DFT results

formula, space group, functional, result
BiGa₂Br, "P-6m2, hexagonal", rev-vdW-DF2, cell volume 249.7 Å³; number of formula units Z 2; volume per atom 31.22 Å³
CuRb₅O₂Te, "P4/mmm, tetragonal", PBEsol, cell volume (9 atoms) 287.1 Å³
GaAl3O6, R3, r2SCAN, cell volume (hexagonal axes) 263.1 Å³; number of formula units Z 3
Ba₂Ge, "Pnma, orthorhombic", PBE, cell volume (Z = 4) 478.4 Å³
diamond cubic elemental silicon, -, MACE-MPA-0 (machine-learned potential), cell volume (8 atoms) 163.4 Å³; volume per atom 20.43 Å³
Pd₂SbTe₃, "Cm, monoclinic", r2SCAN+rVV10, cell volume 292.4 Å³; number of atoms in the cell 12; volume per atom 24.37 Å³
Zn₈PdSc₃, "R3m, rhombohedral", r2SCAN, "cell volume (hexagonal axes, 36 atoms) 567.0 Å³"
Zn₄CuNi₄Ta, "R-3m, rhombohedral", r2SCAN, cell volume (hexagonal axes) 369.3 Å³; number of formula units Z 3